At the PBE level, TaYSiO₆ (#2) shows a cell volume (Z = 2) of 224.1 Å³. At the PBEsol level, NbTi2W3N6 (P3m1) shows a unit cell volume (12 atoms) of 118.6 Å³ and a volume per atom of 9.884 Å³. According to r²SCAN, the bismuth phosphide BiP₅ (#4) has a cell volume (Z = 2) of 269.8 Å³. According to LDA, chalcopyrite AlAgSe₂ has a unit-cell volume (16 atoms) of 372.8 Å³. According to HSEsol, the potassium mercury tin arsenide K₂HgSnAs₂ (#72) has a conventional cell volume of 725.3 Å³ and a number of formula units Z of 4. According to PBEsol, Ti2Mo5 (C2/m) has a volume of the unit cell of 214.5 Å³ and a number of formula units Z of 2. At the r²SCAN level, NiPaAsN (#129) shows a volume of the unit cell of 121.4 Å³ and a number of atoms in the cell of 8. At the r2SCAN+rVV10 level, the zirconium tungsten oxide ZrW₂O₇ (#14) shows a volume of the conventional unit cell (Z = 4) of 465.6 Å³ and a volume per atom of 11.64 Å³. According to HSE06, Th3P4-type La₃S₄ has a unit cell volume (Z = 4) of 661.9 Å³. According to HSE06, In₂LiSbTe₂ (#119) has a volume of the conventional unit cell (Z = 2) of 405.1 Å³. According to PBEsol, the scandium hafnium tantalum oxide ScHfTaO₆ (#163) has a unit cell volume (18 atoms) of 215.1 Å³. At the r²SCAN level, Y₂B₂O (#166) shows a cell volume (hexagonal axes) of 192.8 Å³, a number of atoms in the cell of 15 and a volume per atom of 12.85 Å³. At the r²SCAN level, the cesium lithium chloride CsLiCl₂ (#123) shows a volume of the unit cell of 284.0 Å³ and a number of formula units Z of 2. At the PBEsol level, FeCo₂ intermetallic (#12) shows a unit cell volume (12 atoms) of 128.3 Å³ and a volume per atom of 10.69 Å³. According to PBEsol, La3Ru2Ge3 (C2/m) has a volume of the unit cell of 359.9 Å³, a number of atoms in the cell of 16 and a volume per atom of 22.50 Å³. According to r²SCAN, the cadmium silicide Cd₂Si (#225) (remark: doubtful) has a unit-cell volume of 264.7 Å³, a number of formula units Z of 4 and a volume per atom of 22.06 Å³. At the PET-MAD-S 1.6+D3(BJ) (machine-learned potential) level, the scandium indium nitride ScInN₂ (#160) shows a cell volume V (hexagonal axes, 12 atoms) of 179.1 Å³. At the r²SCAN level, ZrHg₃ intermetallic (#221) shows a unit cell volume (Z = 1) of 85.64 Å³. According to MACE-MPA-0 (machine-learned potential), Ti₃Ni₄Zn intermetallic (#12) has a volume of the unit cell of 212.4 Å³ and a number of atoms in the cell of 16. At the r²SCAN level, the manganese aluminum silicide Mn₂Al₃Si (#99) shows a cell volume V (6 atoms) of 77.58 Å³. At the r2SCAN+SOC level, SrCa₃Rh intermetallic (#2) shows a unit-cell volume of 360.3 Å³ and a number of formula units Z of 2. At the SevenNet-l3i5+D3(BJ) (machine-learned potential) level, Zn₈S₆SeTe (#8) shows a unit cell volume of 670.6 Å³ and a number of formula units Z of 2. At the r²SCAN level, MnRhZn₆ intermetallic (#123) shows a volume of the conventional unit cell (8 atoms) of 109.0 Å³ and a volume per atom of 13.62 Å³. According to mBEEF, Ga₃InP₂As₂ (#160) has a volume of the conventional unit cell (hexagonal axes) of 552.2 Å³, a number of formula units Z of 3 and a volume per atom of 23.01 Å³.